1. Pt2Al (space group Pnma): DFT (r2SCAN) volume of the unit cell 175.1 Å³, number of atoms in the cell 12
2. YCl (space group P-3m1): r2SCAN+D3(BJ) volume of the unit cell (4 atoms) 110.8 Å³
3. Al2BP2As (space group I-4m2): DFT (PBEsol) volume of the unit cell (Z = 2) 215.2 Å³
4. SbSnV (space group Fddd, #70): DFT (r2SCAN) volume of the unit cell (Z = 16) 977.3 Å³